Formula & Symmetry & Theory & Result \\
\hline
monoclinic Br$_6$CaCd$_2$ & C2/m & r2SCAN+rVV10 & NN Cd–Br separation 2.78 Å; NN Ca–Br separation 2.87 Å \\
tetragonal InIr$_2$Ti & I4/mmm & DFT (r2SCAN) & NN Ir–In separation 2.75 Å; NN Ir–Ti separation 2.75 Å \\
triclinic Br$_8$Hg$_2$PuTl & P-1 & r2SCAN+rVV10 & NN Hg–Br separation 2.51 Å; NN Pu–Br separation 2.84 Å; NN Tl–Br separation 3.29 Å \\
AuSc3O6 & P-1 & DFT (r2SCAN) & NN Au–O separation 1.99 Å; NN Sc–O separation 2.07 Å \\
triclinic Na$_2$Ni$_2$Se$_4$U & P-1 & DFT (r2SCAN) & NN Ni–Ni separation 2.42 Å; NN Ni–Se separation 2.43 Å; NN U–Se separation 2.82 Å; NN Na–Se separation 3.00 Å \\
monoclinic AgCuF$_3$ & P2$_1$/c & r2SCAN+U & NN Cu–F separation 1.88 Å; NN Ag–F separation 2.37 Å \\
trigonal AlAuHfNi & P-3m1 & DFT (r2SCAN) & NN Hf–Ni separation 2.52 Å; NN Ni–Al separation 2.53 Å; NN Au–Al separation 2.59 Å \\
trigonal Mn$_2$O$_9$ScSr$_3$ & P-3m1 & r2SCAN+U & NN Mn–O separation 1.85 Å; NN Sc–O separation 2.05 Å; NN Sr–O separation 2.72 Å \\
monoclinic CeN$_4$Na$_2$Np & P2/m & DFT (r2SCAN) & NN Np–N separation 2.06 Å; NN Ce–N separation 2.34 Å; NN Na–N separation 2.59 Å \\
tetragonal AsMg$_3$Rh$_4$ & I4/mmm & DFT (r2SCAN) & NN Mg–Rh separation 2.60 Å; NN Rh–As separation 2.60 Å \\
monoclinic Al$_2$CaGeO$_6$ & C2/c & DFT (r2SCAN) & NN Ge–O separation 1.74 Å; NN Al–O separation 1.79 Å; NN Ca–O separation 2.35 Å \\
cubic GaNiPdZr & F-43m & DFT (r2SCAN) & NN Ni–Ga separation 2.71 Å; NN Zr–Ni separation 2.71 Å; NN Zr–Pd separation 2.71 Å \\
monoclinic Hf$_3$ScV$_8$ & Cm & DFT (r2SCAN) & NN V–V separation 2.40 Å; NN Hf–V separation 2.93 Å; NN Sc–V separation 3.04 Å \\
monoclinic BiIn$_4$Te$_2$ & C2/m & r2SCAN+rVV10 & NN In–In separation 2.81 Å; NN In–Te separation 2.90 Å; NN In–Bi separation 3.00 Å \\
orthorhombic GaN$_4$SrZr$_2$ & Cmcm & DFT (r2SCAN) & NN Ga–N separation 1.91 Å; NN Zr–N separation 2.09 Å; NN Sr–N separation 2.60 Å \\
Sr2CeRhO6 & P21/c & DFT (r2SCAN) & NN Rh–O separation 1.97 Å; NN Ce–O separation 2.19 Å; NN Sr–O separation 2.56 Å \\
monoclinic Al$_9$CuMg$_4$O$_{36}$Si$_9$ & P2 & DFT (r2SCAN) & NN Si–O separation 1.57 Å; NN Al–O separation 1.72 Å; NN Mg–O separation 1.99 Å; NN Cu–O separation 2.13 Å \\
rhombohedral PbPu$_3$Rb$_3$Se$_8$ & R-3m & r2SCAN+rVV10 & NN Pu–Se separation 2.85 Å; NN Pb–Se separation 3.05 Å; NN Rb–Se separation 3.42 Å \\
tetragonal Ba$_2$CaGa$_2$O$_6$ & I4/mmm & DFT (r2SCAN) & NN Ga–O separation 1.90 Å; NN Ca–O separation 2.47 Å; NN Ba–O separation 2.76 Å \\
Pd3IrTe8 & C2/m & r2SCAN+rVV10 & NN Ir–Te separation 2.65 Å; NN Pd–Te separation 2.69 Å \\
rhombohedral Cu$_2$FeS$_8$Sn$_3$ & R-3m & DFT (r2SCAN) & NN Cu–S separation 2.30 Å; NN Fe–S separation 2.50 Å; NN Sn–S separation 2.57 Å \\
monoclinic BrCl$_2$DyNSm & C2/m & r2SCAN+rVV10 & NN Dy–N separation 2.23 Å; NN Sm–N separation 2.35 Å; NN Dy–Cl separation 2.73 Å; NN Sm–Br separation 2.98 Å \\
fcc Pt & - & DFT (r2SCAN) & NN Pt–Pt separation 2.79 Å \\
Zr2Cu2Al3 & Cmcm & DFT (r2SCAN) & NN Cu–Al separation 2.41 Å; NN Zr–Cu separation 2.84 Å; NN Zr–Al separation 2.89 Å \\